DFT results

r2SCAN run on Ga4V2Y (I4/mmm, #139) finished: elastic modulus c11 = 203 GPa, elastic modulus c12 = 85.0 GPa, elastic modulus c13 = 39.6 GPa, elastic modulus c33 = 187 GPa, elastic modulus c44 = 61.5 GPa, elastic modulus c66 = 99.7 GPa
r2SCAN+U run on Mn2ZnGeO6 (R3, #146) finished: elastic modulus c15 = 1.1 GPa
r2SCAN+rVV10 run on MnCa2Te3 (Cmcm, #63) finished: elastic modulus c44 = 1.8 GPa, elastic modulus c55 = 21.0 GPa, elastic modulus c66 = 23.2 GPa
r2SCAN run on Y5AuGa4 (P4/mmm) finished: elastic modulus c11 = 102 GPa, elastic modulus c12 = 60.7 GPa, elastic modulus c13 = 59.3 GPa, elastic modulus c33 = 102 GPa, elastic modulus c44 = 49.4 GPa, elastic modulus c66 = 48.3 GPa
r2SCAN run on TiZr2Sc3N6 (C2/m, #12) finished: elastic modulus c46 = 0.3 GPa
r2SCAN run on CuCd2(PO4)2 (P-1) finished: elastic modulus c45 = -5.3 GPa, elastic modulus c46 = -0.1 GPa, elastic modulus c56 = -7.9 GPa
r2SCAN+rVV10 run on YbMg2Sb2 (P-3m1) finished: elastic modulus c11 = 90.7 GPa, elastic modulus c12 = 33.0 GPa, elastic modulus c13 = 24.8 GPa, elastic modulus c33 = 78.3 GPa, elastic modulus c44 = 35.4 GPa, elastic modulus c14 = 5.4 GPa
r2SCAN run on K2YNb5O15 (Cmmm) finished: elastic modulus c11 = 336 GPa, elastic modulus c12 = 106 GPa, elastic modulus c13 = 70.9 GPa, elastic modulus c22 = 318 GPa, elastic modulus c23 = 91.1 GPa, elastic modulus c33 = 404 GPa
r2SCAN+rVV10 run on GaSeS (P1, #1) finished: elastic modulus c45 = -1.7 GPa, elastic modulus c46 = -5.1 GPa, elastic modulus c56 = -8.6 GPa
r2SCAN run on RuPr2NaO6 (P21/c, #14) finished: elastic modulus c44 = 73.9 GPa, elastic modulus c55 = 57.5 GPa, elastic modulus c66 = 67.1 GPa, elastic modulus c15 = -2.7 GPa, elastic modulus c25 = -11.0 GPa, elastic modulus c35 = 12.7 GPa
r2SCAN+rVV10 run on CaMo2O11Se2 (P-1, #2) finished: elastic modulus c24 = 7.0 GPa, elastic modulus c25 = 3.0 GPa, elastic modulus c26 = 4.0 GPa, elastic modulus c34 = 23.0 GPa, elastic modulus c35 = -5.4 GPa, elastic modulus c36 = 0.1 GPa
r2SCAN run on Mg6SrGe2 (P4/mmm, #123) finished: elastic modulus c11 = 93.4 GPa, elastic modulus c12 = 17.6 GPa, elastic modulus c13 = 25.8 GPa, elastic modulus c33 = 81.2 GPa, elastic modulus c44 = 31.1 GPa, elastic modulus c66 = 35.8 GPa
r2SCAN run on Co12Pr2P7 (P-6, #174) finished: elastic modulus c11 = 335 GPa, elastic modulus c12 = 130 GPa, elastic modulus c13 = 115 GPa, elastic modulus c33 = 296 GPa, elastic modulus c44 = 106 GPa
r2SCAN run on sodium trititanate (Na2Ti3O7) (P21/m, #11) finished: elastic modulus c46 = -8.6 GPa
r2SCAN run on SnDy3C (Pm-3m, #221) finished: elastic modulus c11 = 198 GPa, elastic modulus c12 = 35.3 GPa, elastic modulus c44 = 61.1 GPa
r2SCAN run on Y2AuGa (Amm2) finished: elastic modulus c11 = 129 GPa, elastic modulus c12 = 69.7 GPa, elastic modulus c13 = 56.2 GPa, elastic modulus c22 = 108 GPa, elastic modulus c23 = 48.9 GPa, elastic modulus c33 = 142 GPa
r2SCAN run on Ge5SeS4 (C2/m, #12) finished: elastic modulus c11 = 110 GPa, elastic modulus c12 = 43.2 GPa, elastic modulus c13 = 20.7 GPa, elastic modulus c22 = 112 GPa, elastic modulus c23 = 10.1 GPa, elastic modulus c33 = 115 GPa
r2SCAN+U run on Ca2W3O8 (Cm) finished: elastic modulus c46 = 8.6 GPa
r2SCAN+rVV10 run on MgLa2N (R3m, #160) finished: elastic modulus c11 = 77.6 GPa, elastic modulus c12 = 31.8 GPa, elastic modulus c13 = 24.6 GPa, elastic modulus c33 = 81.3 GPa, elastic modulus c44 = 18.5 GPa, elastic modulus c14 = -1.8 GPa
r2SCAN run on YCu2Si2 (I4/mmm) finished: elastic modulus c11 = 226 GPa, elastic modulus c12 = 55.0 GPa, elastic modulus c13 = 86.3 GPa, elastic modulus c33 = 219 GPa, elastic modulus c44 = 95.1 GPa, elastic modulus c66 = 66.5 GPa
r2SCAN+rVV10 run on Hg2Br3F (C2/m, #12) finished: elastic modulus c44 = 7.7 GPa, elastic modulus c55 = 3.8 GPa, elastic modulus c66 = 6.6 GPa, elastic modulus c15 = -3.7 GPa, elastic modulus c25 = -4.3 GPa, elastic modulus c35 = -5.1 GPa
r2SCAN+rVV10 run on C8H20S2Si2 (P-1, #2) finished: elastic modulus c45 = 0.3 GPa, elastic modulus c46 = 0.7 GPa, elastic modulus c56 = 1.3 GPa
r2SCAN run on WLaO4Cl (Pnma, #62) finished: elastic modulus c11 = 140 GPa, elastic modulus c12 = 30.4 GPa, elastic modulus c13 = 49.1 GPa, elastic modulus c22 = 105 GPa, elastic modulus c23 = 68.5 GPa, elastic modulus c33 = 164 GPa
r2SCAN run on Al7Ag5Ca (Imm2, #44) finished: elastic modulus c11 = 164 GPa, elastic modulus c12 = 59.6 GPa, elastic modulus c13 = 50.8 GPa, elastic modulus c22 = 169 GPa, elastic modulus c23 = 52.7 GPa, elastic modulus c33 = 167 GPa